Calculated properties

LDA run on CrAlF6 (chromium aluminum fluoride) in No. 148 finished: magnetic moment per formula unit = 3.00 μB
r2SCAN run on In2FeNiO6 (indium iron nickel oxide) in No. 15 (remark: another spin order may be lower) finished: magnetic moment = 6.0 μB per formula unit